Computed values

Compound & Space group & observed & Functional & Result \\
\hline
tetragonal In$_{2}$NaKCl$_{8}$ & I$\bar{4}$ & - & r2SCAN+rVV10 & mean Bader charge (K) 0.86 e; mean Bader charge (Na) 0.91 e; mean Bader charge (In) 1.71 e; mean Bader charge (Cl) -0.65 e \\
chalcopyrite zinc tin phosphide & - & band gap = 1.45 eV (chalcopyrite, 300 K, direct, undoped) & r2SCAN+D3 & calculated band gap 1.3 eV \\